Computed values

| formula | space group | case | method | remark | net magnetic moment [μB per atom] |
|---|---|---|---|---|---|
| ScTi$_5$C$_4$N$_2$ | P$\bar{3}$m1 | - | r²SCAN | - | 0.00 |
| TaFeRhIr | I$\bar{4}$m2 | - | r²SCAN | - | 0.00 |
| hcp Y | P6$_3$/mmc | - | vdW-DF-cx | - | 0.00 |
| Mo4PdAuN2 | P-3m1 | - | r²SCAN | - | 0.00 |
| Hf$_5$ZrFe$_6$ | Cmmm | - | r²SCAN | - | 0.00 |
| Ac$_2$FeN$_3$ | Immm | - | r²SCAN | - | 0.00 |
| Tl$_2$U$_2$TiS$_6$ | C2/m | - | r2SCAN+rVV10 | - | 0.55 |
| LuBiAlTe$_3$ | P$\bar{3}$m1 | - | optB88-vdW | - | 0.00 |
| VRhGa$_2$ | Imma | - | r²SCAN | - | 0.00 |
| Rb$_3$LiPa$_3$S$_8$ | R$\bar{3}$m | - | r2SCAN+rVV10 | - | 0.20 |
| CaNi$_{12}$B$_6$ | R$\bar{3}$m | - | r²SCAN | - | 0.00 |
| Cs$_5$Co$_9$CuAs$_{10}$ | I$\bar{4}$ | - | r²SCAN | - | 0.00 |
| CuIn$_2$GeO$_6$ | P2$_1$ | - | r²SCAN | the magnetic order is undecided | 0.03 |
| LuVO3 | Pnma | - | r²SCAN | - | 0.40 |
| Cs1 O3 Ru1 | P2₁/c | - | optB86b-vdW | not the ground state; doubtful | 0.05 |
| Mn$_3$Zn$_7$ | C2/m | - | r²SCAN | - | 1.06 |
| Rb$_2$MnBr$_2$Cl$_2$ | Immm | - | r2SCAN+U+rVV10 | - | 0.00 |
| LiHgUCl$_6$ | P312 | - | r2SCAN+rVV10 | - | 0.00 |
| Li$_5$Si$_2$B$_{12}$ | Amm2 | - | r²SCAN | - | 0.00 |
| NaRu$_2$V$_3$O$_{12}$ | P$\bar{1}$ | - | r2SCAN+U | - | 0.00 |
| Mn$_3$AsPo$_2$ | I4/mmm | - | r2SCAN+rVV10 | - | 0.00 |
| YGeO$_3$ | P$\bar{3}$1m | - | r²SCAN | - | 0.00 |
| Ta$_2$CoIr$_5$ | Amm2 | - | r²SCAN | - | 0.00 |
| Gd$_2$O$_3$ | - | (0001)-cut slab, ca. 12 Å thick | HSEsol | - | 2.80 |